Calculated properties

orthorhombic CuNbS3 (space group Pnma, orthorhombic) / r2SCAN meta-GGA / unit cell volume (20 atoms): 399.6 Å³
LuCuO2 (space group R-3m) / HSE06 hybrid DFT / unit cell volume (hexagonal axes): 176.0 Å³ / number of atoms in the cell: 12
trigonal Mn2Co3Ge (space group P-3m1, trigonal) / DFT (PBEsol) / volume of the conventional unit cell (6 atoms): 67.41 Å³ / volume per atom: 11.24 Å³
orthorhombic Mg3CuZn2CdSi2 (space group Amm2, orthorhombic) / r2SCAN meta-GGA / unit cell volume: 308.7 Å³ / number of atoms in the cell: 18
hexagonal HfS2 (space group P63mc, hexagonal) / DFT-LDA / unit cell volume: 125.9 Å³ / number of formula units Z: 2
monoclinic Ag2Ga2Se3Te (space group C2, monoclinic) / DFT (PBEsol) / conventional cell volume: 409.5 Å³ / number of formula units Z: 2
orthorhombic Ga3AlP2As2 (space group Fmm2, orthorhombic) / r2SCANh / unit cell volume: 684.4 Å³ / number of formula units Z: 4 / volume per atom: 21.39 Å³
rhombohedral Rb5CuPu6Cl36 (space group R3, rhombohedral) / r2SCAN+U / volume of the unit cell (hexagonal axes, 144 atoms): 4870 Å³
tetragonal SmSb2O4Br (space group P4/mmm, tetragonal) / MACE-MPA-0 (machine-learned potential) / volume of the unit cell: 134.1 Å³ / number of atoms in the cell: 8
monoclinic Sn8S2Se5Te (space group Pm, monoclinic) / rev-vdW-DF2 / unit cell volume: 436.5 Å³ / number of atoms in the cell: 16
trigonal Ga37As34 (space group P3, trigonal) / r2SCAN+rVV10 / unit cell volume: 1609 Å³ / number of atoms in the cell: 71 / volume per atom: 22.66 Å³
orthorhombic WTiTe4 (space group Cmm2, orthorhombic) / rev-vdW-DF2 / unit-cell volume (12 atoms): 315.8 Å³
trigonal TiSnS2Se2 (space group P-3m1, trigonal) / rev-vdW-DF2 / unit cell volume (6 atoms): 137.6 Å³ / volume per atom: 22.93 Å³
monoclinic Na3ScCl6 (space group P21/c, monoclinic) / DFT (PBE) / unit cell volume (Z = 2): 492.4 Å³
Ca3PSb (space group Pmmn) / HSE06 hybrid DFT / cell volume V: 290.4 Å³ / number of formula units Z: 2
cubic RbCdBr3 (space group Pm-3m, cubic) / DFT (PBEsol) / volume of the conventional unit cell: 162.6 Å³ / number of atoms in the cell: 5
HfNb2C2 (space group R-3m) / r2SCAN meta-GGA / unit cell volume (hexagonal axes, 15 atoms): 201.9 Å³ / volume per atom: 13.46 Å³
rhombohedral Li3Zn (space group R-3m, rhombohedral) / r2SCAN meta-GGA / volume of the unit cell (hexagonal axes): 396.2 Å³ / number of formula units Z: 6 / volume per atom: 16.51 Å³
hexagonal Hf4C2SeS (space group P-6m2, hexagonal) / r2SCAN meta-GGA / unit-cell volume (8 atoms): 122.8 Å³ / volume per atom: 15.35 Å³
monoclinic SnGe5Si2 (space group Cm, monoclinic) / DFT (PBE) / volume of the unit cell: 387.7 Å³ / number of formula units Z: 2 / volume per atom: 24.23 Å³
Hf5Pt3 (space group P-4m2) / r2SCAN-L / cell volume (Z = 1): 149.9 Å³
rhombohedral LaZr2Zn9 (space group R-3m, rhombohedral) / r2SCAN meta-GGA / unit-cell volume (hexagonal axes): 615.2 Å³ / number of atoms in the cell: 36
orthorhombic TaW3Mo8 (space group Immm, orthorhombic) / r2SCAN meta-GGA / volume of the unit cell: 380.9 Å³ / number of atoms in the cell: 24 / volume per atom: 15.87 Å³
hexagonal TbPt2Sn (space group P63/mmc, hexagonal) / r2SCAN meta-GGA / volume of the conventional unit cell: 161.7 Å³ / number of formula units Z: 2
Li3Co5O8 (space group P2/m) / r2SCAN+U / unit cell volume: 135.2 Å³ / number of atoms in the cell: 16
Pt2Al3 (space group P-3m1) / r2SCAN meta-GGA / cell volume V (5 atoms): 79.70 Å³
tetragonal Ir4B3H (space group I4/mcm, tetragonal) / DFT (PBEsol) / volume of the conventional unit cell: 325.1 Å³ / number of atoms in the cell: 32 / volume per atom: 10.16 Å³
AlSb (space group P63/mmc) / MACE-MPA-0 (machine-learned potential) / unit cell volume: 94.67 Å³ / number of atoms in the cell: 4
Al4PAs3 (space group P3m1) / PET-OMat-S (machine-learned potential) / unit cell volume: 182.7 Å³ / number of formula units Z: 1 / volume per atom: 22.84 Å³
hexagonal LiMgP (space group P63mc, hexagonal) / r2SCANh / unit cell volume (6 atoms): 108.0 Å³
hexagonal Mg2PCl (space group P-6m2, hexagonal) / r2SCAN meta-GGA / cell volume: 89.94 Å³ / number of atoms in the cell: 4
tetragonal SrCu2GeS4 (space group I-42m, tetragonal) / HSE06 hybrid DFT / unit cell volume (Z = 2): 331.0 Å³